DFT results

orthorhombic La<sub>3</sub>NbO<sub>7</sub> (C222<sub>1</sub>) was studied in r²SCAN, where its max. electronic part of the linear EO coefficient r equals 0.01 pm/V.